## Fe2ZrF8 (C2/m)
r2SCAN+U results
conventional cell volume: 293.5 Å³
number of formula units Z: 2

## Cs2PuO2Br4 (P2_1/c)
r2SCAN+rVV10 results
unit cell volume: 585.2 Å³
number of atoms in the cell: 18
volume per atom: 32.51 Å³

## HgGaAlS4 (I-4)
DFT (r2SCAN) results
cell volume V: 319.9 Å³
number of formula units Z: 2
volume per atom: 22.85 Å³

## spinel ZnGa2O4 (Fd-3m)
DFT (r2SCAN) results
volume of the unit cell (56 atoms): 577.4 Å³
volume per atom: 10.31 Å³

## Ga3BN2Sb2 (Pm)
DFT (LDA) results
conventional cell volume: 130.8 Å³
number of formula units Z: 1

## VW (Cmmm)
DFT-PBEsol results
unit cell volume: 57.41 Å³
number of atoms in the cell: 4

## Rb3SbS3 (P213)
HSEsol results
cell volume V (Z = 4): 934.4 Å³

## KTaWN4 (I-4)
r2SCAN+rVV10 results
unit-cell volume (14 atoms): 282.0 Å³
volume per atom: 20.14 Å³

## CoMn (Pm-3m)
MACE-MPA-0 (machine-learned potential) results
volume of the unit cell: 23.76 Å³
number of formula units Z: 1

## MgB4 (Pnma)
PET-MAD (a learned potential that was trained on r2SCAN), at its own relaxed structure and not DFT's results
cell volume: 179.2 Å³
number of formula units Z: 4

## Na2BaFeV2O8 (P-3m1)
r2SCAN+U results
volume of the unit cell (14 atoms): 191.9 Å³

## Ta2NbN3 (Amm2)
DFT-PBEsol results
unit cell volume: 127.8 Å³
number of formula units Z: 2

## Hf5Ge3Te4 (P-3m1)
r2SCAN+rVV10 results
volume of the conventional unit cell: 295.6 Å³
number of formula units Z: 1

## TiCu2 (P6/mmm)
EAM (force field) results
cell volume V (3 atoms): 42.07 Å³

## C8H10Br3NO8Pb (P-1)
r2SCAN+rVV10 results
volume of the conventional unit cell (Z = 2): 709.3 Å³
volume per atom: 11.44 Å³

## ZrS3 (P2_1/m)
DFT (LDA) results
unit cell volume (Z = 2): 156.4 Å³
volume per atom: 19.55 Å³

## La4C2Cl5 (Immm)
r2SCAN+rVV10 results
cell volume: 538.8 Å³
number of formula units Z: 2

## PbGe13Si2 (P3m1)
DFT-PBEsol results
unit cell volume: 375.9 Å³
number of atoms in the cell: 16

## La2Cu2O2TeS (P4mm)
DFT (r2SCAN) results
volume of the conventional unit cell: 149.6 Å³
number of formula units Z: 1
volume per atom: 18.70 Å³

## Ni7Mn8O24 (P-3)
hybrid DFT (HSE06) results
unit cell volume (39 atoms): 365.8 Å³

## MgS (F-43m)
DFT-PBEsol results
volume of the conventional unit cell (8 atoms): 180.3 Å³

## KOs2O6 (Fd-3m)
DFT-PBEsol results
conventional cell volume: 1028 Å³
number of atoms in the cell: 72

## Ni3ZnMn4O12 (R-3)
PBE+U results
volume of the conventional unit cell (hexagonal axes, 60 atoms): 580.2 Å³

## orthorhombic Cu2GeSe3 (Imm2)
PET-OMAD-S (machine-learned potential) results
volume of the unit cell (Z = 2): 253.6 Å³

## In2TeN (P4/mmm)
MS-B86bl results
unit cell volume: 89.82 Å³
number of atoms in the cell: 4
volume per atom: 22.45 Å³

## InGaAlBSb4 (Cm)
DFT (r2SCAN) results
unit-cell volume: 442.3 Å³
number of formula units Z: 2

## Mg3Y2Lu2Co2 (P2/m)
DFT-PBEsol results
unit-cell volume: 201.3 Å³
number of formula units Z: 1

## K2Ti2O5 (C2/m)
SevenNet-0 (machine-learned potential) results
volume of the conventional unit cell (18 atoms): 291.5 Å³

## rock-salt KCl (Fm-3m)
DFT (LDA) results
unit cell volume (Z = 4): 225.5 Å³

## Ag2HgSiSTe3 (Cm)
hybrid DFT (HSE06) results
conventional cell volume: 477.0 Å³
number of atoms in the cell: 16

## Ga5N3O3 (Pmm2)
DFT (LDA) results
volume of the conventional unit cell (11 atoms): 132.1 Å³
volume per atom: 12.01 Å³

## Sr2PbSnO6 (C2/m)
MACE-MPA-0 (machine-learned potential) results
unit cell volume: 291.9 Å³
number of atoms in the cell: 20
volume per atom: 14.59 Å³